Simulation summary

Calculations on Ga2Ta3 (P4/mbm, tetragonal) with PET-OMat-S (machine-learned potential) yield a unit cell volume (10 atoms) of 167.5 Å³. Calculations on SrAu2SnSe4 (I222) with HSEsol yield a unit cell volume of 441.9 Å³ and a number of atoms in the cell of 16.